At the mBEEF level, orthorhombic Cu₂GeSe₂Te (100) [Imm2] (8.1 Å film) shows a surface ionisation energy of 5.1 eV. At the DFT-r2SCAN level, monoclinic Hf₂NiGe [P2₁/m] shows a reflectance (λ = 450 nm) of 40 %, a reflectance (λ = 550 nm) of 45 %, a reflectance (λ = 633 nm) of 51 % and a reflectance (λ = 650 nm) of 52 %. At the DFT-HSE06 level, monoclinic CsSi₃BP₄ [C2/m] shows a calculated bandgap of 2.0 eV. According to HSEsol, monoclinic Mg₃La₃AlGa₂Si₃ [C2] has a N(E) within ~0.4 eV of E_F of 0.297 states/eV per atom. At the DFT-HSE06 level, Rb3Bi2UTe6 [C2/m] shows a calculated bandgap of 1.5 eV. According to r2SCAN+rVV10 shifted to the HSE06 gap, monoclinic KIn₃Cl₆ [P2₁/c] has a long-wavelength refractive index of 1.93, an ion-clamped dielectric constant of 3.74, a RI at 589 nm of 2.00, a birefringence in the long-wavelength limit of 0.019, a refractive-index anisotropy at 589 nm of 0.029 and an Abbe's number of 18. At the a hydrogen-like model (on r2SCAN's band mass) level, the Alᵢ defect in orthorhombic ordered MgSn₀.₅Ge₀.₅N₂ [Pmn2₁] (remark: a hydrogen-like estimate) shows a donor ionisation energy (E_C − E_D) of 0.03 eV. According to r2SCAN+SOC, holes in Mg2ZnWN4 [I-42m] has a maximum PF/τ at room temperature of 27 ×10¹⁰ W/(m K² s), a maximum PF/τ at 600 K of 52 ×10¹⁰ W/(m K² s) and a maximum PF/τ at 900 K of 62 ×10¹⁰ W/(m K² s).